Calculated properties

Q: What does r²SCAN+rVV10 give for Rb3SeS2 in P321?
A: The G is 8 GPa and the elastic modulus (E) is 21 GPa.

Task: estimate the DFT (r2SCAN) result for tetragonal AlGaPt2La in #129.
Answer: optical absorption per unit volume of a small spherical particle in water between 400 and 700 nm 25 μm²/μm³ and optical absorption per unit volume of a small spherical particle in water between 700 and 1350 nm 5.4 μm²/μm³